compound, space group, system, method, remark, result
antipolar orthorhombic HfO2, -, hydrogen interstitial defect (H(i)), HSE06 hybrid DFT, -, charge-state transition level (-1/+1) referenced to the VBM 4.29 eV; charge-state transition level (-1/+1) under the CBM 1.68 eV
a-Al25Hf12.5O62.5, -, "cobalt dopant on a hafnium site (CoHf), mean across sites", r2SCAN meta-GGA, the same calculation in HSE06 failed its lab check; a learned potential made the glass, charge-state transition level (0/+1) referenced to the VBM 0.37 eV; charge-state transition level (-1/0) referenced to the VBM 0.69 eV; charge-state transition level (-2/-1) referenced to the VBM 2.02 eV; charge-state transition level (-3/-2) referenced to the VBM 4.41 eV; charge-state transition level (-1/+1) referenced to the VBM 0.53 eV
tetragonal rutile SnO2, -, nitrogen dopant on an oxygen site (NO), PBE0, -, charge-state transition level (-1/0) referenced to the VBM 2.88 eV
BeGeN2, I-42d, Be on Ge's site, HSE06 hybrid DFT, -, charge-state transition level (-1/+2) referenced to the VBM 0.60 eV; charge-state transition level (-1/+2) under the CBM 3.86 eV; charge-state transition level (-2/-1) referenced to the VBM 1.44 eV; charge-state transition level (-2/-1) under the CBM 3.02 eV
Ca2Se3O8, P-1, "sodium dopant on a calcium site (NaCa), on the 2i (0.21, 0.34, 0.04) site", r2SCAN with HSE06 band edges, -, charge-state transition level (-1/0) referenced to the VBM 1.40 eV; charge-state transition level (-1/0) under the CBM 3.52 eV
alpha-quartz SiO2, -, carbon–vacancy complex (CSi–VSi), HSE06 hybrid DFT, C_Si–v_Si(-2) has rearranged away from the named sites; the host may rearrange around C_Si–v_Si(-2); C_Si–v_Si(-2) may not be converged; C_Si–v_Si(-3) may not be converged; C_Si–v_Si can rearrange into a lower defect, charge-state transition level (-3/-2) referenced to the VBM 5.57 eV; charge-state transition level (-3/-2) under the CBM 2.22 eV
Pr3Rb3P4S16, P-1, "sulfur-site vacancy (VS), on the 2i (0.27, 0.08, 0.7) site", DD-RSH-CAM, further charges may be stable; 4f levels left out, charge-state transition level (+1/+2) referenced to the VBM 0.91 eV; charge-state transition level (+1/+2) under the CBM 3.24 eV; charge-state transition level (0/+1) referenced to the VBM 1.42 eV; charge-state transition level (0/+1) under the CBM 2.73 eV
PrInO3 (praseodymium indium oxide), Pnma, hydrogen interstitial defect (H(i)), HSE06 hybrid DFT, 4f levels left out, charge-state transition level (-1/+1) referenced to the VBM 3.86 eV; charge-state transition level (-1/+1) under the CBM 0.34 eV
AlN (aluminum nitride), -, lithium–sulfur complex (LiAl–SN), HSE06 hybrid DFT, -, charge-state transition level (+1/+2) referenced to the VBM 0.41 eV; charge-state transition level (+1/+2) under the CBM 5.19 eV; charge-state transition level (0/+1) referenced to the VBM 0.83 eV; charge-state transition level (0/+1) under the CBM 4.77 eV; charge-state transition level (-1/0) referenced to the VBM 1.32 eV; charge-state transition level (-1/0) under the CBM 4.28 eV
La2MgNiO6 (lanthanum magnesium nickel oxide), R-3, aluminum dopant on a magnesium site (AlMg), HSE06 hybrid DFT, further charges may be stable, charge-state transition level (0/+1) referenced to the VBM 1.44 eV; charge-state transition level (0/+1) under the CBM 1.23 eV
Gd2S3-type Y2O3, -, oxygen interstitial (O(i)), r2SCAN with HSE06 band edges, further charges may be stable, charge-state transition level (-2/0) referenced to the VBM 1.71 eV; charge-state transition level (-2/0) under the CBM 2.57 eV
GaNbO4, C2/m, interstitial H, HSE06 hybrid DFT, -, charge-state transition level (0/+1) referenced to the VBM 4.13 eV; charge-state transition level (0/+1) under the CBM 0.99 eV; charge-state transition level (-1/0) referenced to the VBM 4.55 eV; charge-state transition level (-1/0) under the CBM 0.57 eV